Calculated properties

[r2SCAN, with independent particles] rhombohedral Hg2Ni3S2 in R-3m: film's extinction coefficient k at 365 nm = 1.71, film's refractive index n at 365 nm = 2.48
[r2SCAN+D3(BJ)] monoclinic Sn2TaHfS8 in C2/m, Bi-on-Sn substitution, substitution level 1/4: substitution energy = 1.53 eV
[hybrid DFT (HSE06)] 4H-zinc sulfide: theoretical band gap = 3.41 eV [experiment: band gap 3.85 eV (4H)]
[r2SCAN+rVV10] triclinic C10H12Br8MnN6 in P-1: field gradient Vzz (Mn) = -0.91 ×10²¹ V/m², field gradient's asymmetry (Mn) = 0.82, quadrupole coupling size (Mn) = 7.29 MHz, highest NQR line (Mn) = 1.99 MHz